First-principles data

At the r2SCAN+U level, Sr3Mn2O6 in R-3c, #167 shows a calculated band gap of 1.9 eV.
According to HSE06, MgBe2S3 in I-4m2, #119 has a calculated direct band gap of 4.30 eV, a mass density of 2.28 g/cm³ and a ΔE vs. competing phases of 81 meV/atom.
According to WC, SrCa2LaNi in P4/mmm, #123 has a calculated band gap of 0.0 eV.
According to r2SCAN, monoclinic Cu2O(SeO3) has a Cu root mean square displacement (1D RMSD) at 298 K of 0.088 Å, a Se root mean square displacement (1D RMSD) at 298 K of 0.087 Å and an O root mean square displacement (1D RMSD) at 298 K of 0.102 Å.
At the r2SCAN+U level, SrCr3(BO3)4 in R32, #155 shows a net magnetization of 0.4 Bohr magnetons per atom.
According to r2SCAN with HSE06 band edges, the point defect Mg_i in ferroelectric orthorhombic HfO2 (optimal growth conditions for forming the defect) (remark: further charges may be stable) has a charge-state +2 formation energy (E_F at the VB maximum) of -4.93 eV.
At the r2SCAN level, the neutral point defect Va_Sc in CrB-type ScSi in Cmcm, #63 (Sc-rich regime) shows a formation energy before geometry optimization of 3.47 eV and a ΔM_tot of 0.0 μB.
According to r2SCAN, CrPt4Pd in Pmmm, #47 has a mean density of states in a window of roughly ±0.4 eV centred on E_F of 1.135 states/eV per atom, a spin polarisation near the Fermi level of 36.60 %, a max. Γ phonon freq. (computed cell) of 268.2 1/cm and a largest local magnetic moment (spin contribution) of 3.035 μB.
According to r2SCAN, Ti4RhCu in P4/mmm has a calculated band gap of 0.0 eV.
According to r2SCAN, CsY2Ag3S5 in Cmcm, #63 has an enthalpy of formation of -1.4 eV/atom.
At the HISS level, BaCa2Bi2 in P-3m1, #164 (remark: doubtful: the cell and its end members may not have kept one structure) shows a mixing enthalpy with respect to P-3m1 Ba3Bi2 and P-3m1 Ca3Bi2 of -73.61 meV/atom.
At the r2SCAN+rVV10 with HSE06 band edges level, the point defect Va_Al in AgAlSiSe4 in I-4, #82 (optimal growth conditions for forming the defect) (remark: further charges may be stable) shows a charge-state +3 formation energy (E_F at the VB maximum) of 1.86 eV, a charge-state +2 formation energy (E_F at the VB maximum) of 1.67 eV, a charge-state +1 formation energy (E_F at the VB maximum) of 1.96 eV, a charge-state 0 formation energy (E_F at the VB maximum) of 2.44 eV, a charge-state -1 formation energy (E_F at the VB maximum) of 2.83 eV and a charge-state -2 formation energy (E_F at the VB maximum) of 4.25 eV.
At the HSE06 level, the point defect Ta_Si in a-Si2N2O (averaged over sites) (remark: this method missed its lab check in oxides; a learned potential made the glass) shows a vertical charge transition level above the VBM, charge -1 to 0 of 1.84 eV and a vertical charge transition level below the CBM, charge -1 to 0 of 2.83 eV.
At the r2SCAN level, PdPt4Cu4 in I4/mmm, #139 shows a shear modulus G of 65.5 GPa, an E of 178 GPa, a Poisson's coefficient ν of 0.36, a mass density of 15.3 g/cm³, a bulk modulus B of 211 GPa and a universal anisotropy index A^U of 0.91.
At the r2SCAN+SOC level, holes in Cu2CdSiTe2Se2 in Fmm2 (remark: The undoped crystal's own electrons and holes change the coefficient by 10 μV/K or more up to 10¹⁸ per cm³ at 600 K and up to 10¹⁹ at 900 K, and the second set's often at heavier doping and lower temperature too. Those values, of which some even have their sign reversed, hang on the gap, and on giving electrons and holes the same relaxation time. r2SCAN usually makes a gap too narrow. HSE06 gives these bands a gap of 1.08 eV) shows a peak relaxation-time-normalized power factor at 300 K with S at least 100 μV K⁻¹ in absolute value of 7.1 ×10¹⁰ W/(m K² s).
According to r2SCAN, TaNb4Ga3 in I4/mcm, #140 has a L* (CIELAB colour) of 78, a redness (a*) of -1, a b* coordinate in CIELAB colour space of -1 and a CIELAB chroma C* of 1.
At the r2SCAN+rVV10 level, C11H13N2O5PZn in P21, #4 shows a hole effective mass along the b axis of 2.0 m_e and an a-axis hole effective mass of 47 m_e.
At the r2SCAN level, MgPt9Zn2 in P4/mmm, #123 shows a volume-specific absorption cross-section σ_abs/V of a small sphere in H₂O (400–700 nm) of 14 μm²/μm³ and a volume-specific absorption cross-section σ_abs/V of a small sphere in H₂O (700–1350 nm) of 3.8 μm²/μm³.
At the HSE06 level, the (010) surface of Rh2O3 in Pbcn (ending in O over 2 O, from the bulk band edges) shows a surface ionization potential of 7.0 eV.
At the PBEsol level, the point defect Rh_Cu in stannite Cu2ZnGeS4 in I-42m, #121 (1 in every 8 substituted) (remark: doubtful: the moment doesn't fit the electron count, so bands are partly filled on this k-mesh) shows a net spin magnetic moment per cell of 0.666 μB and a largest local magnetic moment (spin contribution) of 0.337 μB.
At the SevenNet-0 (machine-learned potential) level, MgRuCuSi in F-43m, #216 shows a longitudinal sound speed in the polycrystalline material of 5.513 km s⁻¹, a v_t (polycrystal) of 1.928 km s⁻¹ and an elastic Debye temperature θ_D of 276.2 K.
According to r2SCAN, Ca2Rh3Bi4 in Fmmm, #69 has an average Bader volume of Ca of 15.4 Å³, an average Bader volume of Rh of 21.6 Å³ and an average Bader volume of Bi of 31.2 Å³.
According to r2SCAN+rVV10, Fm-3m LaBi(100) on Pnna GeAsSe(001) has a shortest film–substrate distance of 3.27 Å and an interface dipole potential step ΔV of -0.404 eV.
At the HSE06 level, SbS2 in C2/m, #12 shows a calculated direct band gap of 2.09 eV.